Computed values

At the G0W0 with spin-orbit coupling level, Ba3CaNb2O9 (space group P-3m1) shows a calculated E_g of 4.7 eV.
At the r²SCAN level, ScMgZr2O (space group P4/mmm) shows a calculated E_g of 0.0 eV.
According to HSE06, CsSnSe3 (space group P-1) has a calculated E_g of 1.9 eV.
According to B3PW91, ordered Zn0.5Hg0.5S0.25Se0.75 (space group P-421m) has a calculated E_g of 1.2 eV.